MoTa4Nb in P3m1, No. 156 / DFT-r2SCAN / phonon-limited resistivity at 300 K 20.2 μΩ cm
MgSbF6 in R-3, No. 148 / DFT-r2SCAN (remark: without LO-TO splitting) / top optical phonon 562 cm-1
GdTiGe in I4/mmm / DFT-r2SCAN / resistivity times mean free path along worst axis 70.9 ×10⁻¹⁶ Ω m² / spin polarisation of current 69 %
NaLi2SiF8 in P2/m / DFT-HSE06 / computed least direct gap 3.98 eV
Ga6ZnCa2 in C2/m, No. 12 / DFT-r2SCAN / unscreened plasma energy of free electrons 5.53 eV / least unscreened plasma energy over polarisations 4.69 eV / lowest plasmon 13.18 eV / plasmonic quality −ε1/ε2 at 633 nm 0.43 / sunlight absorbed by an opaque piece 30 % / daylight through a 10 nm film 17 %
Pt3Ti in I4/mmm, No. 139 / DFT-HSE06 / density of states within about 0.2 eV of the Fermi level 0.371 states/eV per atom / mean Fermi velocity 5.213 10⁵ m/s
HfCoGe2 in P4/nmm, (101) surface, 10.4 Å film / DFT-HSE06 / density of states within about 0.2 eV of the Fermi level 0.371 states/eV per atom
Pa2CoBiO8 in I-4, No. 82 / r2SCAN+U / mean spins with what they induce (Co) 4 μB
SrGe2As2 in R-3m, No. 166, 2D sheet, 1L / HSEsol / computed band gap 1.17 eV
AlGaMgTe2Se2 in C2, No. 5, T = 300 K / r2SCAN+rVV10 / lattice thermal conductivity (a) 5.2 W/(m K) / lattice thermal conductivity (b) 6.1 W/(m K) / lattice thermal conductivity (c) 5.2 W/(m K)
Ni5LaB2 in Immm, No. 71 / DFT-r2SCAN / shear modulus 75.3 GPa / Young's modulus 196 GPa / Poisson ratio 0.30 / density 8.08 g/cm³ / hydrostatic bulk modulus 166 GPa / universal anisotropy index 0.57
Sn4Te3SeH4I4 in R3m / SCAN+rVV10 (remark: doubtful: it includes the strain energy of another functional's geometry) / energy of formation 0.04 eV/atom
AlIn2ScN4 in Cmmm, No. 65, at a pressure of 6 GPa / DFT-r2SCAN (remark: without LO-TO splitting) / top optical phonon 694 cm-1
Cs6O2Te in P31m, No. 157 / r2SCAN+rVV10 shifted to the HSE06 gap / computed onset above band gap 0.53 eV / onset of direct absorption at 10 per μm 3.56 eV / direct absorption at 589 nm 0.00 per μm / efficiency of an ideal solar cell 0.5 μm thick by direct absorption 4.6 %
HfTe4 in P4/mcc, No. 124 / DFT-r2SCAN / phonon-limited resistivity at 300 K 79.0 μΩ cm
PbHgLi2Te4 in I-42m, No. 121 / DFT-r2SCAN / volume 33.8 Å³/atom
Pd4Zr2HfAs4 in Pm, No. 6 / DFT-HSE06 / computed band gap 0.00 eV
Bi2Ca3Te6 in R-3m, No. 166 / HSE06 + spin-orbit coupling / mean electron mass 0.18 m_e
CsNaMoO4·2H2O in P212121, No. 19 / DFT-r2SCAN / energy of formation -1.71 eV/atom
CoAl(110) on HfO2(−111) (baddeleyite structure) / r2SCAN+rVV10 with HSE06 band edges / electron barrier 1.98 eV
Zn6Pd3La2 in P-62m, No. 189, (10-10) surface, t_film = 6.6 Å / HISS / work function 3.36 eV
InTi5 in Cmmm, No. 65 / DFT-r2SCAN / density 5.44 g/cm³ / energy above competing phases 7 meV/atom / states at Fermi level 0.78 per eV per atom
Sr3PbS4 in Pmmm, on the lattice of Sr3PbSe4 / DFT-PBEsol / computed smallest direct gap 2.270 eV
CaNaSbCl6 in P312, No. 149 / DFT-r2SCAN / computed band gap 3.65 eV
Ti2ZrSc3N6 in C2/m, No. 12 / DFT-r2SCAN / interband ε2 (0.5 eV) 11 / interband ε2 (0.75 eV) 3.3 / interband ε2 (1 eV) 4.5 / interband ε2 (1.25 eV) 3.7 / interband ε2 (1.5 eV) 2.7 / interband ε2 (2 eV) 1.7
Al2PbBr6 in R3 / r2SCAN+D3(BJ) / lowest optical phonon at the zone centre (negative if imaginary) 24.12 cm⁻¹
InMgRbP2 in C2/m, No. 12 / r2SCAN+rVV10 / hole mass (along b) 0.62 m_e / hole mass (at 7° from a) 1.1 m_e / hole mass (at 7° from the normal to the ab plane) 6.5 m_e
SnCaTeO6 in P-31c, No. 163, holes / r2SCAN + spin-orbit coupling (remark: The holes are so heavy that they may hop rather than move in bands, which the calculation assumes) / highest power factor over relaxation time (300 K) 12 ×10¹⁰ W/(m K² s) / highest power factor over relaxation time (600 K) 16 ×10¹⁰ W/(m K² s)
manganese(III) fluoride in Pbam, No. 55 / r2SCAN+U / electron density of states mass 0.74 m_e / effective density of conduction states at 300 K 1.6e+19 per cm³ / distance to the next conduction band of its spin 1.74 eV / distance to the conduction bottom of the other spin 3.17 eV / hole mass 1.9 m_e / hole density of states mass 3.8 m_e
Ca2LaMoO6 in P-1 / r2SCAN+U / elastic constant (C45) 1.1 GPa / elastic constant (C46) -8.4 GPa / elastic constant (C56) 0.5 GPa
SnPdS4 in C2/m, No. 12 / r2SCAN+rVV10 / bulk over shear modulus 1.66 / longitudinal sound speed 4.15 km/s / transverse sound speed 2.40 km/s / mean sound speed 2.66 km/s / Debye temperature 289 K / minimum lattice thermal conductivity 0.66 W/(m K)
Zn3Ag2Hf in P6/mmm, No. 191 / DFT-r2SCAN / interband ε2 (0.5 eV) 61 / interband ε2 (0.75 eV) 67 / interband ε2 (1 eV) 40 / interband ε2 (1.25 eV) 27 / interband ε2 (1.5 eV) 24 / interband ε2 (2 eV) 17